DFT results

Pb₂InTaO₆ (lead indium tantalum oxide) in R3 was studied in DD-r2SCANH with spin-orbit coupling, where its calculated VBM–CBM gap equals 4.25 eV.
Within PBE+D3, B2NP in Cm is found to have a calculated VBM–CBM gap of 0.00 eV.